Calculated properties

crystal & symmetry & case & functional & d_max from Cl to its first coordination shell [Å] & lattice strain perpendicular to the (001) planes [%] \\
\hline
C₄H₁₀Cl₂N₁₀Zn & C2/c & +2.4% isotropic strain within the (001) plane & HSE06+D3 & 2.687 & -1.361 \\